Simulation summary

r²SCAN shifted to the HSE06 gap run on GdHO in #216 finished: zero-frequency electronic refractive index = 2.09, optical permittivity ε_opt = 4.37, RI at 589 nm = 2.14, V_d = 28, threshold energy for direct absorption of 1 per micrometer = 4.88 eV, computed absorption edge offset above E_g = 0.19 eV
r²SCAN shifted to the HSE06 gap run on AcAlF6 in #166 finished: zero-frequency electronic refractive index = 1.53, optical permittivity ε_opt = 2.33, RI at 589 nm = 1.53, static electronic birefringence = 0.019, refractive-index anisotropy at 589 nm = 0.020, V_d = 120
r²SCAN+rVV10 shifted to the HSE06 gap run on C11H12Cl2 in #2 finished: zero-frequency electronic refractive index = 1.74, optical permittivity ε_opt = 3.02, RI at 589 nm = 1.77, static electronic birefringence = 0.198, refractive-index anisotropy at 589 nm = 0.221, V_d = 33
r²SCAN+rVV10 shifted to the HSE06 gap run on Cs3Hf2P5S18 in #9 finished: zero-frequency electronic refractive index = 2.17, optical permittivity ε_opt = 4.71, RI at 589 nm = 2.27, static electronic birefringence = 0.110, refractive-index anisotropy at 589 nm = 0.139, V_d = 14